First-principles data

Formula & Symmetry & Method & Result \\
\hline
Al7P4As3 & R3m & PET-OMat-S (machine-learned potential) & unit cell volume (hexagonal axes, Z = 3) 922.7 Å³ \\
VNi8 & I4/mmm & MACE-MPA-0 (machine-learned potential) & unit cell volume 199.1 Å³; number of formula units Z 2 \\
CdMgZn2S4 & P3m1 & revPBE & unit cell volume 186.5 Å³; number of formula units Z 1; volume per atom 23.31 Å³ \\
Ba3SnO & Imma & HSE06 hybrid DFT & unit cell volume (20 atoms) 652.1 Å³ \\
Ca2CmSbO6 & Pc & r2SCAN meta-GGA & unit cell volume 267.4 Å³; number of atoms in the cell 20; volume per atom 13.37 Å³ \\
Ni3Pd6Sn2Bi & P3m1 & SevenNet-l3i5 (machine-learned potential) & unit cell volume (12 atoms) 191.3 Å³; volume per atom 15.94 Å³ \\
Ag2InGaSeTe3 & P1 & optPBE-vdW & unit cell volume 257.4 Å³; number of formula units Z 1 \\
cubic PbZrO3 & Pm-3m & r2SCAN meta-GGA & unit cell volume (5 atoms) 72.03 Å³ \\
Rb2LiSb & F-43m & vdW-DF-cx & unit cell volume 532.4 Å³; number of formula units Z 4 \\
Ca3AuIn3Ge2 & P-62m & DFT (PBEsol) & unit cell volume (Z = 1) 206.5 Å³ \\
Mo8Al & C2/m & r2SCAN meta-GGA & unit cell volume (18 atoms) 280.2 Å³ \\
YScInN3 & P-3m1 & DFT (PBE) & unit cell volume 157.2 Å³; number of atoms in the cell 12 \\